According to r²SCAN, Hf3Al7 (C2/m) has a Drude plasma energy ħΩ_p of 4.21 eV, an rms electron group velocity at EF of 5.64 ×10⁵ m/s, a figure of merit ρ0λ of 16.7 ×10⁻¹⁶ Ω m², an ωp,min of 4.14 eV, a largest principal plasma frequency of 4.32 eV and a product of resistivity and electron mean free path along the most favourable axis of 16.2 ×10⁻¹⁶ Ω m².